Simulation summary

Compound  Space group  Case  Functional  Remark  Lowest ω_opt(Γ) (< 0 if imaginary) [cm^-1]
Co4NbSc  F-43m  +2% biaxial strain in the (110) plane  r2SCAN  -  68.99
AlAuGa2Sb4  C2/m  -  PBEsol  -  44.56
Pt3RhSi4Sr2  P-4m2  -  PET-OMat-S (machine-learned potential)  -  68.22
Ga2In2P3Sb  R3m  -  r2SCAN  -  43.69
AsI6K2Tl  R3  -  SevenNet-l3i5 (machine-learned potential)  -  20.13
AlB3P2Sb2  Cmm2  at 12 GPa  PET-MAD-S 1.6 (machine-learned potential)  -  85.29
CSi3  Cm  -  PBEsol  -  108.8
HfS2  P63mc  -  HSE06+D3(BJ)  -  23.74
BaLa2Zn3  P4/mmm  -  PET-OMAD-S (machine-learned potential)  doubtful: it relaxed to a cell whose proportions differ from the given one's by over 8%  51.09
Zn3PdAg  C2/c  -  r2SCAN  -  44.76
Ag6AuLiPt4  I4/mmm  -  PBEsol  -  48.87
CdEu4STe4  R3m  -  PET-OMat-S (machine-learned potential)  -  30.80
Ba2MgAu  P4/mmm  -  PBEsol  -  52.41
AgLiN2Sn  P-4m2  -  LDA  -  41.77
Zr5N4  R-3m  -  PET-MAD-S 1.6 (machine-learned potential)  -  76.54
CdHgS2  R3m  at 4.5 GPa  r2SCAN  -  11.92